Calculated properties

MgAl14O18(NO3)2(OH)6 (P-1) was studied in r2SCAN+rVV10, where its volume of the conventional unit cell (Z = 1) equals 451.6 Å³.
Within SevenNet-0 (machine-learned potential), TiZrCN (R3m) is found to have a cell volume V (hexagonal axes, Z = 3) of 136.4 Å³ and a volume per atom of 11.37 Å³.